A Mg–B defect pair (MgSi–BSi) in β-Si3N4 was studied in DFT-HSE06 (remark: the host may rearrange around B_Si–Mg_Si(+1); shallow levels aren't counted), where its q_max (most positive stable charge) equals 1 e.
Within DFT-HSE06, a N–Mn defect pair (N_i–Mn_Ga) in wurtzite GaN (remark: shallow levels aren't counted) is found to have a q_max (most positive stable charge) of 2 e and a lowest stable net charge of -1 e.
A Zr–S defect pair (ZrAl–SN) in wurtzite AlN (P63mc) was studied in DFT-HSE06 (remark: shallow levels aren't counted), where its q_max (most positive stable charge) equals 2 e and its lowest stable net charge equals -1 e.
Within DFT-HSE06, a Be–Be defect pair (BeGa–BeGa) in monoclinic Ga2O3 (remark: the host may rearrange around Be_Ga–Be_Ga(+2); shallow levels aren't counted) is found to have a q_max (most positive stable charge) of 2 e.
A Si–S defect pair (SiIn–SP) in zinc-blende InP (F-43m) was studied in DFT-HSE06 (remark: shallow levels aren't counted), where its q_max (most positive stable charge) equals 2 e and its lowest stable net charge equals 1 e.
A Zn–N defect pair (ZnIn–NO) in bixbyite In2O3 was studied in DFT-HSE06 (remark: shallow levels aren't counted), where its q_max (most positive stable charge) equals 4 e and its lowest stable net charge equals -1 e.
A Mg–Cl defect pair (MgAl–ClO) in corundum (Al2O3) was studied in DFT-HSE06 (remark: shallow levels aren't counted), where its q_max (most positive stable charge) equals 2 e and its lowest stable net charge equals 0 e.
Al on Si's site next to Zn on Si's site in diamond cubic Si (Fd-3m) was studied in DFT-HSE06 (remark: shallow levels aren't counted), where its q_max (most positive stable charge) equals 0 e and its lowest stable net charge equals -1 e.